| compound | symmetry | system | method | defect's donor level, below the conduction-band bottom [eV] | defect's acceptor level, above the valence-band top [eV] | defect's deepest level, from the nearer band edge [eV] |
|---|---|---|---|---|---|---|
| Zn<sub>3</sub>Mo<sub>2</sub>O<sub>9</sub> | P2<sub>1</sub>/m | nickel interstitial defect | r2SCAN, against HSE06's band edges | 1.15 | 4.02 | 1.89 |